DFT-r2SCAN gives monoclinic Hf2NiPd (space group C2/m) a volume of 17 Å³/atom.
DFT-r2SCAN predicts that CaMg2WN4 (space group Pmn21) (at 600 K) has a lattice thermal conductivity of 7.9 W/(m K), an isotopically pure lattice thermal conductivity of 8.0 W/(m K), a lattice thermal conductivity in 100 nm grains of 5.0 W/(m K), a lattice thermal diffusivity of 2.9 mm²/s, an isochoric heat capacity of 2.69 MJ/(m³ K) and a heat capacity weighted anharmonic linewidth percent of frequency of 2.3.
optB86b-vdW gives monoclinic BiSe2 (space group C2/m) a barrier to sliding of 3.51 meV/Å².
DFT-r2SCAN gives tetragonal ZnInAlS4 (space group I-4) (remark: signs depend on the cell's orientation) a second-harmonic coefficient (d14) of 10.8 pm/V and a second-harmonic coefficient (d31) of 2.37 pm/V.